Computed values

- monoclinic SnSi₂Ge₃N₈ [Pm, No. 6]: DFT (PBEsol) unit cell volume 173.1 Å³, number of atoms in the cell 14
- CoAg2Cu5 [P3m1]: WC volume of the unit cell 102.5 Å³, number of atoms in the cell 8
- YZn3C2 [P6/mmm]: DFT (PBEsol) unit cell volume 75.43 Å³, number of atoms in the cell 6, volume per atom 12.57 Å³
- monoclinic Hf₂Se₃Te [Pm, No. 6]: PBE+D3(BJ) volume of the conventional unit cell 152.9 Å³, number of atoms in the cell 6
- hexagonal Ga₂Y [P6/mmm, No. 191]: PET-OMATPES (a learned potential that was trained on r²SCAN), at its own relaxed structure and not DFT's cell volume (3 atoms) 62.46 Å³
- cubic Rh₃Pu [Pm3̄m, No. 221]: r2SCAN meta-GGA cell volume (Z = 1) 62.55 Å³
- tetragonal ZnRhHfSc [P4mm, No. 99]: AM05 cell volume V (4 atoms) 68.51 Å³
- cubic Ti₂SrBaO₆ [Fm3̄m, No. 225]: r2SCAN meta-GGA conventional cell volume 497.2 Å³, number of atoms in the cell 40
- cubic Fe₃Nb [Pm3̄m, No. 221]: MACE-MPA-0 (machine-learned potential) cell volume V (Z = 1) 50.37 Å³
- orthorhombic FeMnYO₅ [Pbam, No. 55]: r²SCAN+U unit cell volume 354.2 Å³, number of formula units Z 4
- cubic GaFe [Pm3̄m, No. 221]: r²SCAN+rVV10 unit cell volume 25.09 Å³, number of atoms in the cell 2
- Fe2NiIr3 [Cmmm]: r2SCAN meta-GGA cell volume V (Z = 4) 313.0 Å³
- orthorhombic SnNaOF₃ [Pnma, No. 62]: HSE06 hybrid DFT volume of the conventional unit cell 681.1 Å³, number of atoms in the cell 48
- HfNiSi2 [P4/nmm]: r2SCAN meta-GGA cell volume V (Z = 2) 118.1 Å³, volume per atom 14.76 Å³
- Al2GaP3 [R3]: PET-OMAD-S (machine-learned potential) unit cell volume (hexagonal axes, Z = 6) 733.1 Å³
- AlSBr [P3m1]: r²SCAN+rVV10 unit cell volume 65.73 Å³, number of atoms in the cell 3